At the r²SCAN level, triclinic SnCa₂SiTe₆ (space group #2) shows a density of 4.60 g/cm³, an energy above competing phases of 46 meV/atom and a cohesive energy of 3.39 eV/atom. At the r²SCAN level, a-Co₀.₇₁B₀.₂₁Sc₀.₀₈ (remark: a learned potential made the glass) shows a density of 7.537 g/cm³ and a formation energy of -0.054 eV/atom. According to r²SCAN, orthorhombic CoB (space group #63) has a density of 7.58 g/cm³, a cohesive energy of 5.73 eV/atom and a states at Fermi level of 0.299 per eV per atom. Measurements on CoB (Pnma) find a density of 7.25 g/cm³ (291 K). At the HSE level, triclinic CdAg₂SiSTe₃ (space group #1) (ordered P1 structure with 67% unlike-atom pairs) shows a density of 5.473 g/cm³ and a mean distance to the nearest neighbour of 2.465 Å.